Crystal, Symmetry, System, Functional, Remark, Result
Sr2Ca2Bi2S, I4/mmm, -, AM05, -, minimum optical phonon frequency ω_min at the Γ point (imaginary modes negative) 48.45 cm^-1
TiVMo6, P4/mmm, -, r2SCAN, -, CIE L* 82; a* (CIELAB colour) 0.00; b* value 3; colour coordinate C* (CIELAB) 3
Ca2Be(SO4)F4, Amm2, -, HSE06, -, calculated bandgap energy 8.24 eV
ordered Mo0.5W0.5Au4, Cmmm, -, HSE06, -, ΔHf 0.19 eV/atom
trigonal PtSe2 (0001)/wurtz-stannite Cu2HgSiS4 (010), -, -, r2SCAN+rVV10 with HSE06 band edges, this method failed a lab check: a barrier's change between two metals on one substrate, Ec − EF at the interface 0.836 eV; EF − Ev at the interface 0.805 eV
RbAm2F8, C2/m, -, r2SCAN, -, abs(m_spin) on Am (SOC) 4.83 μB
KNa2CuF6, P2_1/c, -, HSE06, -, calculated Eg (direct) 4.41 eV
BaTiSe3, P3m1, "(11-20) slab, thickness t = 6.8 Å", MS2, -, surface ionization potential 5.10 eV
BaTeS2, Imm2, hole-type charge carriers, r2SCAN + SOC, "The undoped crystal's own electrons and holes change the coefficient by 10 μV/K or more up to 10¹⁸ per cm³ at 900 K, and the second set's often at heavier doping and lower temperature too. Those values hang on the gap, and on giving electrons and holes the same relaxation time. r2SCAN usually makes a gap too narrow. HSE06 gives these bands a gap of 1.64 eV", largest ratio of power factor to scattering time at 600 K with a thermopower of at least 100 μV/K in magnitude 11 ×10¹⁰ W/(m K² s)
Na6CaBr8, Fm-3m, -, r2SCAN+rVV10, -, energy above the ground-state hull 1 meV per atom; crystal binding energy relative to isolated atoms 3.29 eV/atom; calculated density 3.30 g/cm³
"Ti-for-Ni substitution at the NiGe/Ge interface, NiGe(010) ∥ Ge(001)", -, 1.55 x 10^14 cm^-2, r2SCAN, the Fermi level reaches a band edge; an idealized interface; this method failed its lab check, ΔSBH for electrons (doped − undoped) 0.00 eV
Ti3Sb, Pmmn, -, r2SCAN, -, average QTAIM charge of Ti 0.57 e; average QTAIM charge of Sb -1.70 e
BaCaTaN3, Cmcm, -, r2SCAN shifted to the HSE06 gap, -, optical absorption edge at 1 μm⁻¹ (direct transitions only) 3.04 eV; calculated offset of the absorption onset above the band gap 0.09 eV; optical absorption edge at 10 μm⁻¹ (direct transitions only) 3.46 eV; α_direct at λ = 589 nm 0.00 per μm; ideal PCE at 0.5 μm absorber thickness (direct transitions only) 4.0 %
YMg2Sn2, P4/mmm, -, r2SCAN, -, main component Vzz of the EFG tensor at Y 1.92 ×10²¹ V/m²; asymmetry parameter η of the Y EFG tensor 0.00; main component Vzz of the EFG tensor at Mg -0.51 ×10²¹ V/m²; asymmetry parameter η of the Mg EFG tensor 0.80; magnitude of the Mg quadrupole coupling constant 2.47 MHz; highest-frequency Mg NQR line 0.675 MHz
ordered LaSn0.5Si0.5, P2_1/m, -, r2SCAN, -, La 5d projected DOS at the Fermi level (states/eV per La atom) 0.77; La 4f projected DOS at the Fermi level (states/eV per La atom) 0.071; Sn 5s projected DOS at the Fermi level (states/eV per Sn atom) 0.013; Sn 5p projected DOS at the Fermi level (states/eV per Sn atom) 0.23; Si 3p projected DOS at the Fermi level (states/eV per Si atom) 0.19
MgHfF6, R-3, hole-type charge carriers, HSE06 + SOC, "The holes are so heavy that they may hop rather than move in bands, which the calculation assumes", absolute Seebeck coefficient S(T = 300 K) at doping level N = 1e+18 cm⁻³ 838 μV/K; absolute Seebeck coefficient S(T = 300 K) at doping level N = 1e+19 cm⁻³ 640 μV/K; absolute Seebeck coefficient S(T = 300 K) at doping level N = 1e+20 cm⁻³ 442 μV/K; absolute Seebeck coefficient S(T = 300 K) at doping level N = 1e+21 cm⁻³ 246 μV/K
SrPrCoO4, I4mm, -, "r2SCAN+U with the gap of HSE06, with independent particles", -, film k at 193 nm 0.55; optical constant n of the film at a wavelength of 193 nm 2.48
Na3BS3, C2/c, conduction electrons, HSE06 + SOC, -, absolute Seebeck coefficient S(T = 900 K) at doping level N = 1e+18 cm⁻³ -764 μV/K; absolute Seebeck coefficient S(T = 900 K) at doping level N = 1e+19 cm⁻³ -566 μV/K; absolute Seebeck coefficient S(T = 900 K) at doping level N = 1e+20 cm⁻³ -368 μV/K; absolute Seebeck coefficient S(T = 900 K) at doping level N = 1e+21 cm⁻³ -174 μV/K
RbGaHfBr6, P-31c, -, r2SCAN+rVV10, -, energy above the ground-state hull 72 meV per atom; crystal binding energy relative to isolated atoms 3.59 eV/atom; calculated density 4.12 g/cm³; ΔEf with SOC -1.431 eV/atom
Ta6WAl, Pm-3, -, r2SCAN, -, volume 17.5 A^3/atom
CoPtNi2Al4, P4mm, -, PBEsol, -, transverse acoustic velocity vT in polycrystalline form 2.862 km/s; Debye temperature from elastic wave velocities 414.8 K
Ta5Ge3C, P63/mcm, -, r2SCAN, -, ΔHf -0.47 eV/atom
Pm-3m HoRh(110) on P41212 SiO2(100), -, -, r2SCAN+rVV10, -, minimum distance across the interface d_min 2.26 Å
Sc2TiCo3, Cmmm, -, r2SCAN, -, bare intraband plasma frequency ħω_p 4.64 eV; smallest eigenvalue of the unscreened plasma frequency tensor 4.16 eV; first (lowest) plasmon energy 14.40 eV; opaque-surface solar absorptance α_sol 49 %; luminous transmittance T_lum for a 10 nm thin film 19 %; bandwidth of hyperbolic dispersion 0.00 eV